When WTi2Si3 in Amm2 is calculated with GGA-PBEsol, the cell volume per atom is 14.1 Å³ per atom.
We ran r²SCAN on Sc6Zn5Sn in Cmmm and found that its cell volume per atom is 19.1 Å³ per atom.